Simulation summary

Formula & Space group & Case & Method & Remark & Result & measured \\
\hline
a-SiAlBBaO$_x$N$_y$ (Si:Al:B:Ba = 57:23:12:8, O:N = 52:48) & - & - & r2SCAN+rVV10 & a learned potential made the glass & average Born effective charge of Al 2.71 e; average Born effective charge of B 1.89 e; average Born effective charge of Ba 2.70 e; average Born effective charge of N -2.19 e; average Born effective charge of O -1.87 e; average Born effective charge of Si 3.14 e & - \\
KTlO & C2/m & - & HSE06 hybrid DFT & - & computed minimum direct energy gap 2.664 eV; directionally averaged hole effective mass (harmonic mean) 1.295 m_0 & - \\
PtGaTaO$_6$ & P4$_2$nm, tetragonal & absolute temperature 300 K & r2SCAN meta-GGA & - & Λ$_{median}$ of heat-carrying phonons 94 nm; median phonon group velocity (heat-carrying modes) 3.1 km s⁻¹; median lifetime of heat-carrying phonons 25 ps & - \\
PbMoO$_4$ & P2$_1$/c, monoclinic & - & r2SCAN+U & - & compression modulus 37 GPa & PbMoO4 (scheelite type, I41/a): bulk modulus 64 GPa (298 K, K' fixed at 4) \\
YFeIrO$_6$ & P$\bar{3}$1c, trigonal & - & r2SCAN+U & - & effective density of states in the valence band at 300 K 3.5e+20 per cm³; spacing between the uppermost valence band and the next one of like spin 0.00 eV; energy distance to the opposite-spin VBM 0.51 eV & - \\
MgPuF$_6$ & C2/m, monoclinic & - & r2SCAN+U & - & average net Bader charge per Mg atom 1.80 e; average net Bader charge per Pu atom 2.81 e; average net Bader charge per F atom -0.77 e & - \\
CuZn3InS5 & P1 & Sn on In's site, site 1a at 1.0 0.6 0.2 & r2SCAN with HSE06 band edges & - & zero-phonon energy for hole capture at a centre of charge 0 1.43 eV; E$_{rel}$ (h⁺ capture at q = 0) 0.56 eV; average phonon energy for hole capture in charge state 0 29 meV; lower bound on the Huang–Rhys factor S for hole capture in charge state 0 19.3; classical barrier for nonradiative hole capture in charge state 0 0.34 eV; vertical emission energy for radiative hole capture by the 0 state 0.88 eV & - \\
ThGa & Pnma, orthorhombic & - & r2SCAN meta-GGA & - & ħω_p 3.06 eV; root-mean-square Fermi velocity 3.62 ×10⁵ m/s; ρλ 20.5 ×10⁻¹⁶ Ω m²; lowest plasma frequency ω$_p$ 2.13 eV; ω$_p$,max 4.19 eV; ρλ along the most favorable axis 11.6 ×10⁻¹⁶ Ω m² & - \\
BaZn$_2$(PO$_4$)$_2$ & P2$_1$/c, monoclinic & - & r2SCAN meta-GGA & - & average net Bader charge per Ba atom 1.72 e; average net Bader charge per Zn atom 1.40 e; average net Bader charge per P atom 3.88 e; average net Bader charge per O atom -1.53 e & - \\
PbMn(SO4)2 & P43212 & - & HSE06 hybrid DFT & - & computed direct band gap 5.65 eV; computed energy gap including spin-orbit interaction 4.92 eV & - \\
Li7Ni5O12 & C2 & - & r2SCAN+U & - & E_above_hull 7 meV per atom; density 4.54 g/cc & - \\
Ir7Cd & Fm-3m & on the lattice of Ir7In & DFT (PBEsol) & - & EPC constant λ 0.481; electron mean free path (EMFP) at 300 K 5.730 nm & - \\
LiSnVCl$_6$ & P$\bar{3}$1c, trigonal & - & HSE06 hybrid DFT & - & magnitude of the largest V magnetic moment within atomic spheres 1.76 μB & - \\
Ti$_3$VS$_6$ & P$\bar{3}$1c, trigonal & - & r2SCAN meta-GGA & - & computed band gap 0.0 eV & V0.3333TiS2 (alloy): band gap 0 eV (a metal, no gap) \\
YZnGe & P-6m2 & - & r2SCAN meta-GGA & - & unscreened free-carrier plasma energy ħω_p 4.35 eV; lowest principal unscreened plasma frequency 3.92 eV; lowest plasmon frequency 0.92 eV; onset of interband transitions 1.01 eV; width of the transparency window above the plasmon 0.08 eV; solar absorptance of an opaque sample 53 % & - \\
Li$_8$IrO$_6$ & R$\bar{3}$, rhombohedral & - & PBEsol+U & - & high-frequency relative permittivity 4.71; ε$_{ion}$ 7.19; refractive index n 2.17; optical birefringence 0.088; sub-bandgap reflectance 0.136; electronic polarizability 16.5 Å³ per formula unit & - \\